Q: What does r2SCAN+rVV10 give for Rb2PtP2 in Cmcm, #63?
A: The average Bader volume of Rb is 28.5 Å3, the average Bader volume of Pt is 23.8 Å3 and the average Bader volume of P is 29.9 Å3.

Task: estimate the r2SCAN+rVV10 result for C6H6BFO2 in P2_1/c, #14.
Answer: average Bader volume of C 11.0 Å3, average Bader volume of H 4.7 Å3, average Bader volume of B 2.0 Å3, average Bader volume of O 17.7 Å3 and average Bader volume of F 14.5 Å3

Q: What does r²SCAN give for ScCu5 in P6/mmm?
A: The average Bader volume of Sc is 11.7 Å3 and the average Bader volume of Cu is 14.1 Å3.

Q: What does r²SCAN give for YIrH6 in R-3m, #166?
A: The average Bader volume of Y is 14.2 Å3, the average Bader volume of Ir is 19.0 Å3 and the average Bader volume of H is 5.6 Å3.

Q: What does r²SCAN give for Tl3MnCr3Se8 in R-3m?
A: The average Bader volume of Tl is 29.8 Å3, the average Bader volume of Mn is 10.9 Å3, the average Bader volume of Cr is 10.8 Å3 and the average Bader volume of Se is 28.8 Å3.

Task: estimate the r²SCAN result for MoSi2-type OsAl2.
Answer: average Bader volume of Os 30.3 Å3 and average Bader volume of Al 5.5 Å3

Q: What does r²SCAN give for CaNi2In5 in Immm, #71?
A: The average Bader volume of Ca is 16.4 Å3, the average Bader volume of Ni is 18.0 Å3 and the average Bader volume of In is 23.9 Å3.

Task: estimate the r²SCAN result for Mo3PtN in Pm-3m.
Answer: average Bader volume of Mo 13.2 Å3, average Bader volume of Pt 20.2 Å3 and average Bader volume of N 7.9 Å3

Q: What does r2SCAN+U give for Rb6PuI8 in R-3, #148?
A: The average Bader volume of Rb is 30.5 Å3, the average Bader volume of Pu is 26.6 Å3 and the average Bader volume of I is 58.2 Å3.

Q: What does r²SCAN give for Rh8Pd in I4/mmm, #139?
A: The average Bader volume of Rh is 13.8 Å3 and the average Bader volume of Pd is 14.1 Å3.

Task: estimate the r2SCAN+U result for TlPuVO6 in C2, #5.
Answer: average Bader volume of Tl 31.7 Å3, average Bader volume of Pu 15.4 Å3, average Bader volume of V 7.5 Å3 and average Bader volume of O 17.6 Å3

Q: What does r2SCAN+U give for U2CmO6 in Cc, #9?
A: The average Bader volume of U is 15.5 Å3, the ⟨V_Bader⟩(Cm) is 16.6 Å3 and the average Bader volume of O is 12.5 Å3.

Task: estimate the r²SCAN result for Au3Zn2Al in Cmmm, #65.
Answer: average Bader volume of Au 21.6 Å3, average Bader volume of Zn 11.4 Å3 and average Bader volume of Al 6.6 Å3

Q: What does r²SCAN give for Y6CoS4 in Cmcm, #63?
A: The average Bader volume of Y is 17.6 Å3, the average Bader volume of Co is 36.6 Å3 and the average Bader volume of S is 26.7 Å3.

Q: What does r²SCAN give for MoSeI in F-43m, #216?
A: The average Bader volume of Mo is 14.8 Å3, the average Bader volume of Se is 25.9 Å3 and the average Bader volume of I is 34.0 Å3.

Q: What does r²SCAN give for Ni4Ga3Si in R3, #146?
A: The average Bader volume of Ni is 11.9 Å3, the average Bader volume of Ga is 11.8 Å3 and the average Bader volume of Si is 12.2 Å3.

Task: estimate the r²SCAN result for La2Pt3Ge4Si in P-4m2, #115.
Answer: average Bader volume of La 21.2 Å3, average Bader volume of Pt 23.3 Å3, average Bader volume of Ge 16.2 Å3 and average Bader volume of Si 18.2 Å3

Task: estimate the r2SCAN+rVV10 result for HgZn2Se3 in Cc, #9.
Answer: average Bader volume of Hg 26.0 Å3, average Bader volume of Zn 14.7 Å3 and average Bader volume of Se 30.3 Å3

Task: estimate the r²SCAN result for Cr2GeN in Cmcm, #63.
Answer: average Bader volume of Cr 9.4 Å3, average Bader volume of Ge 17.8 Å3 and average Bader volume of N 10.2 Å3

Task: estimate the r²SCAN result for IrIn3 in P4_2/mnm, #136.
Answer: average Bader volume of Ir 22.6 Å3 and average Bader volume of In 22.4 Å3

Task: estimate the r2SCAN+U result for RbPuCl6 in P-31c, #163.
Answer: average Bader volume of Rb 30.9 Å3, average Bader volume of Pu 16.7 Å3 and average Bader volume of Cl 35.4 Å3

Q: What does r²SCAN give for Ca2VN3 in Cmc2_1, #36?
A: The average Bader volume of Ca is 13.2 Å3, the average Bader volume of V is 8.1 Å3 and the average Bader volume of N is 18.6 Å3.

Q: What does r²SCAN give for TmCo2Ge2 in I4/mmm, #139?
A: The average Bader volume of Tm is 15.0 Å3, the average Bader volume of Co is 13.3 Å3 and the average Bader volume of Ge is 17.4 Å3.

Task: estimate the r²SCAN result for Ru2Si in Pnma, #62.
Answer: average Bader volume of Ru 14.6 Å3 and average Bader volume of Si 9.7 Å3

Q: What does r²SCAN give for CaZn4Al2 in I4/mmm, #139?
A: The average Bader volume of Ca is 13.5 Å3, the average Bader volume of Zn is 19.1 Å3 and the average Bader volume of Al is 14.6 Å3.

Task: estimate the r²SCAN result for ZrVSi in I4/mmm.
Answer: average Bader volume of Zr 15.1 Å3, average Bader volume of V 12.6 Å3 and average Bader volume of Si 21.7 Å3

Q: What does r²SCAN give for KLiCd3O4 in Cm, #8?
A: The average Bader volume of K is 18.4 Å3, the average Bader volume of Li is 3.0 Å3, the average Bader volume of Cd is 17.7 Å3 and the average Bader volume of O is 15.2 Å3.

Q: What does r²SCAN give for Fe3Ni4 in Immm, #71?
A: The average Bader volume of Fe is 10.6 Å3 and the average Bader volume of Ni is 11.5 Å3.

Task: estimate the r²SCAN result for V8CrAl2 in C2/m, #12.
Answer: average Bader volume of V 13.2 Å3, average Bader volume of Cr 14.4 Å3 and average Bader volume of Al 15.2 Å3

Task: estimate the r2SCAN+rVV10 result for In10RhS10 in Pbam.
Answer: average Bader volume of In 20.7 Å3, average Bader volume of Rh 22.7 Å3 and average Bader volume of S 28.1 Å3

Q: What does r²SCAN give for HfTa2Mn9 in R-3m, #166?
A: The average Bader volume of Hf is 15.2 Å3, the average Bader volume of Ta is 16.9 Å3 and the average Bader volume of Mn is 13.8 Å3.

Task: estimate the r2SCAN+rVV10 result for Bi2Te3 in R-3c.
Answer: average Bader volume of Bi 27.4 Å3 and average Bader volume of Te 44.4 Å3